First-principles data

Ta4NbW in C2/m was studied in HSE06, where its D(E) averaged from about 0.2 eV below to about 0.2 eV above EF equals 0.898 states/eV per atom.

In3Al4P6As in #160 was studied in r2SCAN, where its calculated direct gap Eg,dir equals 1.938 eV.

BaNd2CuO5 in #127 was studied in r2SCAN (remark: 4f levels left out), where its E_above_hull equals 0.0 meV per atom, its D_calc equals 7.19 g cm⁻³ and its net magnetic moment excluding 4f moments equals 1 μB per formula unit.

Within r²SCAN+U+rVV10, C4H12Cu3Mo2N2O10 in #2 is found to have a Neel temperature of 28 K, a mean-field ordering temperature of 61 K, a θCW of -46 K, a bandwidth of the spin-wave dispersion of 36 meV, a max. magnon speed of 15 km s⁻¹ and a magnon velocity (minimum) of 3.0 km s⁻¹.

A Si-for-Al substitution (Si_Al) in BaAl2(P2O7)2 in #2 was studied in DD-RSH-CAM, where its (1-/1+) transition level above the valence band equals 8.32 eV and its (1-/1+) transition level below the conduction band equals 1.96 eV.

Sc2Se3 in Fddd was studied in r2SCAN, where its hole effective mass in the Fröhlich model equals 0.47 m0 and its Fröhlich-model mass m* of conduction electrons equals 0.51 m0.

La3Ru3Al in #63 was studied in r2SCAN, where its absorption cross section per particle volume (C_abs/V) for a small sphere immersed in water, 400 to 700 nm equals 12 μm²/μm³ and its absorption cross section per particle volume (C_abs/V) for a small sphere immersed in water, 700 to 1350 nm equals 3.9 μm²/μm³.

Within r2SCAN, Sr3PtIn3Ge2 in #189 is found to have a bulk modulus B0 of 57 GPa.

Al in place of Si at the interface of Er3Si5(11-21) on Si(001) (1.69×10¹⁴ per cm²) was studied in HSE06 (remark: another sort of site lies lower; an idealized interface; the same calculation in r2SCAN failed its lab check), where its interface segregation energy E_seg with respect to bulk Si equals -1.33 eV, its segregation energy E_seg from the Er3Si5 interior equals 0.04 eV and its relative solute energy in bulk Er3Si5 (solute in bulk Si taken as zero) equals -1.37 eV.

Within r²SCAN with HSE06 band edges, a Li-for-Sr substitution (Li_Sr) in antiferrodistortive SrTiO3 (in the growth limit that most favours this defect) (remark: By its imaginary polar vibration the perfect crystal would distort at 0 K, and these numbers are for the undistorted form) is found to have a charge-state +1 formation energy (EF at the VB maximum) of 1.75 eV and a charge-state -1 formation energy (EF at the VB maximum) of 2.79 eV.

Within r²SCAN+rVV10, Si2TeS2 in #9 is found to have a r2SCAN-BTE κl ∥ a at room temperature of 1.09 W/m·K, a lattice thermal conductivity along the b axis at room temperature (BTE, r2SCAN) of 1.09 W/m·K, a lattice thermal conductivity κL in the c direction at room temperature from the phonon BTE with the r2SCAN functional of 1.22 W/m·K, a mean free path above which phonons carry half of the heat at room temperature (Boltzmann transport, r²SCAN) of 16.1 nm, a direction-averaged phonon thermal conductivity of the isotopically pure crystal at room temperature from the Boltzmann transport equation with r2SCAN of 1.07 W/m·K and a four-phonon scattering rate of heat-carrying phonons normalized to their total rate at room temperature (Boltzmann equation, r2SCAN functional) of 13.7 %.

perovskite InCrO3(100) (t_film = 10.7 Å) was studied in PBEsol (remark: not the ground state), where its calculated energy band gap equals 0.0 eV.

Within r²SCAN + SOC, BaIn2Te4 in Cccm (remark: The undoped crystal's own electrons and holes change the coefficient by 10 μV/K or more up to 10¹⁸ per cm³ at 900 K, and the second set's often at heavier doping and lower temperature too. Those values hang on the gap, and on giving electrons and holes the same relaxation time. r2SCAN usually makes a gap too narrow. HSE06 gives these bands a gap of 1.40 eV) is found to have an intrinsic thermopower at 600 K of -499 μV/K and an intrinsic thermopower at 900 K of -337 μV/K.

Within r2SCAN, HfMn2Be3 in #191 is found to have a net spin moment of 0.0 μ_B/atom.

RbAgCaCl4 in #11 was studied in r²SCAN+rVV10, where its E_above_hull equals 70 meV per atom, its crystal binding energy relative to isolated atoms equals 3.65 eV per atom and its D_calc equals 3.23 g cm⁻³.

The (11-2) surface of BaSn(AsO4)2 in C2/m was studied in r2SCAN, where its surface energy σ equals 0.7 J/m².

Within r2SCAN, A15 Ta3Ge in Pm-3n is found to have a Ta 5d PDOS at EF (states/eV/Ta atom) of 1.38, a Ge 4s PDOS at EF (states/eV/Ge atom) of 0.031 and a Ge 4p PDOS at EF (states/eV/Ge atom) of 0.20.

YNb3S6 in #182 was studied in r²SCAN+rVV10, where its net spin moment equals 0.0 μ_B/atom.

Within r2SCAN, the (11-20) surface of Mn2Ge in P63/mmc (ending in Mn2Ge over Mn2Ge) is found to have a μ_loc (topmost Mn atoms) of 3.93 μ_B.

Within r2SCAN, ErHg3 in #194 is found to have a N(EF) of 0.44 per eV per atom.

Within r²SCAN shifted to the HSE06 gap, ZnGeAsP in #9 is found to have a long-wavelength refractive index of 3.29, an electronic part of the relative permittivity (εel) of 10.8, a refractive index n (λ = 589 nm) of 3.94, a zero-frequency electronic birefringence Δn(0) of 0.038, a birefringence at 589 nm of 0.120 and a direct optical absorption onset E_onset at 1 μm⁻¹ of 1.81 eV.

Within optB88-vdW, NaCd2GaO4 in #121 is found to have a mean atomic volume of 15 Å³ per atom.

Within r²SCAN+U, AlCrO3 in #150 is found to have a D_calc of 4.64 g cm⁻³.

Within r²SCAN+U+rVV10, Rb3Tl3CrCl8 in #12 is found to have a mean atomic volume of 34 Å³ per atom.

Within r²SCAN+rVV10, HgSnSe in #160 is found to have an energy offset between the first and second valence bands of 0.83 eV.

Within r2SCAN, LaPdAl2 in Cmcm is found to have a La 5d PDOS at EF (states/eV/La atom) of 1.17, a La 4f PDOS at EF (states/eV/La atom) of 0.079, a Pd 4d PDOS at EF (states/eV/Pd atom) of 0.22 and an Al 3p PDOS at EF (states/eV/Al atom) of 0.67.

Within r²SCAN+rVV10 with HSE06 band edges, a Ga-for-Sb substitution (Ga_Sb) in antimonselite (Sb2Se3) (Wyckoff site 4c, atomic coordinates 0.36, 0.25, 0.96) (remark: further charges may be stable) is found to have a (2-/0) transition level above the valence band of 1.20 eV and a (2-/0) transition level below the conduction band of 0.21 eV.

Within HSE06, BeCu2SnTe4 in #82 (ε = -2.4% along [100], all other strain components zero) is found to have a calculated energy band gap of 0.8 eV.

Within r²SCAN+rVV10, PtIrBr7 in #70 is found to have a D_calc of 6.47 g cm⁻³, a decomposition energy (negative if stable) of 2 meV per atom and a crystal binding energy relative to isolated atoms of 3.02 eV per atom.

SrNb2S4 in Pbcm was studied in r2SCAN, where its B/G equals 1.86, its longitudinal speed of sound equals 5.64 km s⁻¹, its shear sound velocity equals 3.15 km s⁻¹, its vm equals 3.51 km s⁻¹, its ΘD equals 378 K and its minimal lattice thermal conductivity (k_min) equals 0.87 W/m·K.

Mn2GeTaSe6 in #12 was studied in r²SCAN+rVV10 (remark: the magnetic order is undecided), where its net spin moment equals 0.1 μ_B/atom.

Within r²SCAN+rVV10, Sn3IrF3 in #167 is found to have a mean atomic volume of 19 Å³ per atom.